| crystal | space group | system | theory | K0 [GPa] | experiment |
|---|---|---|---|---|---|
| SrCaVP2O8 | P-1 | - | r2SCAN+U | 81 | - |
| SnZnNa2Se3S | Cm | - | DFT-PBEsol | 34 | - |
| CrRuIr2 | P4/mmm | on the lattice of NbRuIr2 | MACE-MPA-0 (machine-learned potential) | 191 | - |
| tetragonal thallium monosulfide | I4/mcm | - | r2SCAN+rVV10 | 34 | bulk modulus = 29 GPa (TlSe type (TlS I), polycrystal, 298 K, high-pressure X-ray diffraction) |